Sn$_{3}$FeSr (#107); PBEsol+SOC; magnetic moment: 1.48 μB per formula unit
AlIn$_{2}$CoIr$_{2}$Ti$_{3}$ (#38); DFT (LDA); magnetic moment: 0.24 μB per formula unit
AlMo$_{2}$TaB$_{4}$ (#47); DFT (r2SCAN); magnetic moment: 0.00 μB per formula unit
InPbTeI (#12); rev-vdW-DF2; magnetic moment: 0.00 μB per formula unit
Fe$_{2}$ScGe$_{2}$ (#139); DFT-PBE; magnetic moment: 0.00 μB per formula unit
MoSi$_{2}$O$_{9}$As (#7); r2SCAN+U (remark: the magnetic order is undecided); magnetic moment: 0.00 μB per formula unit
OsOCl2 (Immm); r2SCAN+rVV10; magnetic moment: 0.00 μB per formula unit
Rb3ThPu2Se6 (C2/m); r2SCAN+rVV10; magnetic moment: 11.00 μB per formula unit